- IrS₂ (iridium disulfide) (P-3m1): DFT-r2SCAN cell volume (3 atoms) 52.92 Å³
- TiFe₆Ge₄Si₂ (P6/mmm): PET-OMat-S (machine-learned potential) unit-cell volume 166.9 Å³, number of atoms in the cell 13, volume per atom 12.84 Å³
- zinc-blende gallium antimonide (F-43m): r²SCAN+rVV10, at 300 K with vibrations cell volume V (8 atoms) 229.0 Å³
- Ca₃LaSn₄ intermetallic (Pmm2): MS2 volume of the unit cell 247.1 Å³, number of formula units Z 1, volume per atom 30.89 Å³
- W₃Ti intermetallic (Fm-3m): DFT-HSE06 conventional cell volume (Z = 4) 251.4 Å³
- Hg₃ZnSe₃Te (Pm): DFT-r2SCAN volume of the conventional unit cell (8 atoms) 233.6 Å³
- Ni₄In₂N (nickel indium nitride) (I4₁/amd): DFT-r2SCAN cell volume V 349.7 Å³, number of atoms in the cell 28, volume per atom 12.49 Å³
- BaSr₃I₄Br₄ (Pm): DFT-r2SCAN unit cell volume (12 atoms) 419.1 Å³
- SiSeS (Pccm): HSE06+D3 volume of the unit cell 336.1 Å³, number of atoms in the cell 12
- MgScGe₂ (magnesium scandium germanide) (P4/mmm): MACE-MPA-0 (machine-learned potential) volume of the conventional unit cell (4 atoms) 74.57 Å³
- PdAgSnSb (palladium silver tin antimonide) (P3m1): DFT-PBE unit-cell volume 92.00 Å³, number of atoms in the cell 4
- K₂NaCuF₆ (potassium sodium copper fluoride) (Fm-3m): DFT-r2SCAN cell volume (40 atoms) 548.8 Å³
- Dy₂Cu₂As (dysprosium copper arsenide) (P6₃/mmc): DFT-r2SCAN unit cell volume 206.6 Å³, number of formula units Z 2, volume per atom 20.66 Å³
- Ti (titanium) (Pm-3n): DFT-r2SCAN conventional cell volume 142.0 Å³, number of atoms in the cell 8
- Ni₂ZrSn intermetallic (Fm-3m): BLYP unit cell volume 263.8 Å³, number of formula units Z 4
- Ba₅La₃Ga₄O₁₆ (barium lanthanum gallium oxide) (P1): r²SCAN+rVV10 unit cell volume (Z = 1) 436.8 Å³
- AgF₂ (silver(II) fluoride) (R-3m): DFT-r2SCAN cell volume (hexagonal axes) 120.5 Å³, number of formula units Z 3
- La₃Sc₂Si₃O₉N₃ (R-3c): DFT-HSE06 conventional cell volume (hexagonal axes, Z = 12) 3014 Å³
- HfScW2Mo2 (Imm2): DFT-r2SCAN cell volume V (Z = 2) 217.8 Å³
- Sr₂Ca₂Sb₂Te (I4/mmm): DFT-PBEsol cell volume (Z = 2) 524.5 Å³, volume per atom 37.47 Å³
- Y₂ScIrIn₃Sn₂ (Amm2): r²SCAN+D3(BJ) volume of the unit cell 415.1 Å³, number of formula units Z 2, volume per atom 23.06 Å³
- Cr₂MoO₉ (chromium molybdenum oxide) (P4/mmm): AM05 volume of the conventional unit cell (Z = 1) 147.7 Å³
- HfFe₂Ge (hafnium iron germanide) (Fm-3m): DFT-HSE06 cell volume V (16 atoms) 206.5 Å³, volume per atom 12.91 Å³
- LaRu₂Si₂ (lanthanum ruthenium silicide) (I4/mmm): PET-OMat-S (machine-learned potential) volume of the conventional unit cell 179.6 Å³, number of atoms in the cell 10, volume per atom 17.96 Å³
- TiWSi (Pnma): DFT-PBEsol unit cell volume (Z = 4) 179.3 Å³
- rock-salt titanium monoxide: DFT-PBEsol unit cell volume (Z = 4) 75.63 Å³
- B5P2AsSb2 (Imm2): vdW-DF cell volume (Z = 2) 309.1 Å³
- TaNbRu6 (P4/mmm): DFT-r2SCAN cell volume 116.5 Å³, number of atoms in the cell 8
- Cs₄PbSbF₃ (P3m1): rev-vdW-DF2 volume of the unit cell 290.1 Å³, number of formula units Z 1
- CsC8P (C2/m): DFT-r2SCAN cell volume (40 atoms) 722.8 Å³
- Ba₃BiN (barium bismuth nitride) (P6₃/mmc): DFT-r2SCAN volume of the conventional unit cell (10 atoms) 343.9 Å³
- GaAl₂AsSb₂ (Imm2): DFT-PBEsol cell volume (12 atoms) 323.1 Å³